{"compound": "Pd5InAl2", "space_group": "I4/mmm", "method": "r2SCAN", "bulk resistivity times mean free path along the axis where the product is largest [×10⁻¹⁶ Ω m²]": 12.5}
{"compound": "Ti8GeBi2", "space_group": "#12", "method": "r2SCAN", "bulk resistivity times mean free path along the axis where the product is largest [×10⁻¹⁶ Ω m²]": 53.6, "charge-current spin polarization Pj [%]": -11}
{"compound": "Ni5InAs", "space_group": "#123", "method": "r2SCAN", "bulk resistivity times mean free path along the axis where the product is largest [×10⁻¹⁶ Ω m²]": 36.1}
{"compound": "TiPd3In2", "space_group": "#123", "method": "r2SCAN", "bulk resistivity times mean free path along the axis where the product is largest [×10⁻¹⁶ Ω m²]": 56.0}